Calculated properties

Task: estimate the Ziman's formula (on r2SCAN's electron-phonon coupling, with PBEsol's spin-orbit correction) result for W₂AlSi₃ in P4mm, tetragonal.
Answer: temperature coefficient of the phonon-limited resistivity at 300 K 0.404 % per K